Q: What does DFT-LDA give for SeOCl2 [P21/m] (remark: doubtful: it relaxed to a cell whose proportions differ from the given one's by over 8%)?
A: The volume of the conventional unit cell is 168.3 Å³ and the number of atoms in the cell is 8.

Task: estimate the MS0 result for LaCeNi2O6 [R32].
Answer: unit cell volume (hexagonal axes, Z = 3) 333.8 Å³

Q: What does SevenNet-0 (machine-learned potential) give for Li2Ca2Br3Cl3 [P1]?
A: The unit-cell volume is 270.3 Å³ and the number of formula units Z is 1.

Task: estimate the HSE06 hybrid DFT result for W4GeSi7 [P4mm].
Answer: unit-cell volume 162.7 Å³ and number of formula units Z 1

Q: What does DFT (PBEsol) give for Rb2LaBiS4 [P2/m]?
A: The volume of the unit cell (8 atoms) is 231.0 Å³ and the volume per atom is 28.88 Å³.

Task: estimate the r2SCAN meta-GGA result for Pb2ZrTiO6 [I4mm].
Answer: unit-cell volume (20 atoms) 271.6 Å³

Q: What does r2SCAN+rVV10 give for Hg3Cd8RuSe12 [P1]?
A: The unit cell volume is 670.3 Å³ and the number of atoms in the cell is 24.

Q: What does vdW-DF-cx give for C15 LaPt2 [Fd-3m]?
A: The unit cell volume is 467.5 Å³ and the number of formula units Z is 8.

Task: estimate the HSE06 hybrid DFT result for NaLiV2Se3S [C2/m].
Answer: volume of the unit cell 542.2 Å³ and number of formula units Z 4

Task: estimate the MACE-MPA-0 (machine-learned potential) result for W5Ru3 [P4/mmm].
Answer: cell volume V (Z = 1) 121.0 Å³

Task: estimate the HSE06 hybrid DFT result for Sr2IrRuFe2Sn4 [C222] (remark: doubtful).
Answer: unit cell volume 453.9 Å³ and number of formula units Z 2

Task: estimate the DFT (PBEsol) result for ordered Mg0.375Cd0.625S [R3m].
Answer: unit-cell volume (hexagonal axes) 1146 Å³ and number of atoms in the cell 48

Q: What does r2SCAN meta-GGA give for La2FeRhSi2 [P-4m2]?
A: The volume of the conventional unit cell is 126.2 Å³ and the number of atoms in the cell is 6.

Q: What does HSE06 hybrid DFT give for MgZnTi2O6 [R3]?
A: The volume of the conventional unit cell (hexagonal axes) is 307.5 Å³, the number of formula units Z is 3 and the volume per atom is 10.25 Å³.

Task: estimate the DFT-LDA result for P2Te5 [Fdd2].
Answer: volume of the conventional unit cell 1965 Å³ and number of atoms in the cell 56

Task: estimate the DFT (PBE) result for LaYGa2O6 [P4/mmm].
Answer: cell volume V (Z = 1) 116.5 Å³

Task: estimate the DFT (PBEsol) result for TiZnMg2 [P4/mmm].
Answer: volume of the conventional unit cell (Z = 1) 70.19 Å³ and volume per atom 17.55 Å³

Q: What does r2SCAN+rVV10 give for CdPdHf2O7 [Cmcm]?
A: The unit cell volume (44 atoms) is 504.2 Å³.

Q: What does r2SCAN+rVV10 give for Ta2RhS6 [C2/m]?
A: The cell volume V (18 atoms) is 345.8 Å³.

Task: estimate the MACE-MPA-0 (machine-learned potential) result for Ga7P3As4 [R3m].
Answer: unit cell volume (hexagonal axes, 42 atoms) 941.7 Å³

Q: What does r2SCAN meta-GGA give for TlPdCl3 [Pm-3m]?
A: The unit cell volume (Z = 1) is 120.6 Å³.

Task: estimate the HSE06 hybrid DFT result for CuGaSi2O6 [R32].
Answer: volume of the conventional unit cell (hexagonal axes) 250.5 Å³, number of formula units Z 3 and volume per atom 8.349 Å³

Q: What does r2SCAN+D3(BJ) give for 3R-NbS2 [R3m]?
A: The cell volume V (hexagonal axes) is 175.0 Å³ and the number of formula units Z is 3.

Task: estimate the DFT (PBEsol) result for TiSi3VC5 [P3m1].
Answer: cell volume (Z = 1) 110.6 Å³